According to r²SCAN+SOC, the (10-10) Zr$_2$V$_3$Ir surface [P6$_3$/mmc, no. 194] (8.9 Å thick layer) has a near-Fermi-level density of states (DOS, window half-width ≈ 0.2 eV) of 1.178 states/eV per atom. According to r²SCAN+rVV10, UPoO [P4/nmm, no. 129] has a Fermi-level DOS including spin-orbit effects of 1.06 per eV per atom. According to DFT-r2SCAN, alpha-MgH2 [P42/mnm] (at 300 K) has an upper cut-off frequency enclosing 50% of the integrated spectral thermal conductivity κ(ω) for 100 nm grains of 187 cm-1 and an upper cut-off frequency enclosing 90% of the integrated spectral thermal conductivity κ(ω) for 100 nm grains of 497 cm-1. At the DFT-HSE06 level, BeHg$_3$STe$_3$ [R3m, no. 160] (remark: doubtful: it includes the strain energy of another functional's geometry) shows a formation energy per atom of -0.24 eV/atom. According to DFT-r2SCAN, the (221) W$_2$MoN$_3$ surface [P4/mmm, no. 123] has a work function φ of 4.24 eV. At the PET-OMAD-S (machine-learned potential) level, tetragonal Cd₂AsBr [#122] shows a volume of 30.5 Å³ per atom. According to r²SCAN+rVV10, Cr$_2$GeVTe$_6$ [R3, no. 146] has a normalized volume derivative of the magnetic moment, (V/M)(dM/dV) of 0.72 and a bulk modulus of elasticity of 57.6 GPa. According to DFT-r2SCAN, antifluorite Cu$_2$Te has a magnetization M of 0.00 μ_B/atom. According to DFT-r2SCAN, Al$_4$AsS$_3$ [I4/mmm, no. 139] (+3.6% strain along [001], no Poisson relaxation) (remark: without LO-TO splitting) has a highest phonon wavenumber at q = 0 (without LO–TO splitting) of 283 cm-1. At the r²SCAN+rVV10 level, C$_{18}$H$_{13}$AuFP [P-1, no. 2] shows a mean atoms-in-molecules (AIM) charge on Au of 0.01 e, a mean atoms-in-molecules (AIM) charge on C of -0.12 e, a mean atoms-in-molecules (AIM) charge on P of 1.96 e, a mean atoms-in-molecules (AIM) charge on H of 0.07 e and a mean atoms-in-molecules (AIM) charge on F of -0.70 e. According to DFT-r2SCAN, AgZnGaAl$_2$ [P2$_1$/m, no. 11] has a hyperbolic bandwidth of 0.00 eV and a mean imaginary part of the interband dielectric function from 800 to 2500 nm of 87. According to GAM, ScPO$_4$ [Cmcm, no. 63] has a G$_{VRH}$ of 60.37 GPa, an E$_{VRH}$ of 148.7 GPa, a ν$_{VRH}$ of 0.232, a longitudinal sound speed in the polycrystalline material of 7.389 km/s, an isotropic aggregate V$_S$ of 4.367 km/s and a Debye temperature derived from elastic moduli of 625.1 K.